Simulation summary

r²SCAN run on Ca2Cu3ZnAl4 [P-4m2] finished: unscreened plasma energy of free electrons = 6.03 eV, least unscreened plasma energy over polarisations = 5.13 eV, lowest plasmon = 13.17 eV, plasmonic quality −ε1/ε2 at 633 nm = 1.2, sunlight absorbed by an opaque piece = 28 %, daylight through a 10 nm film = 37 %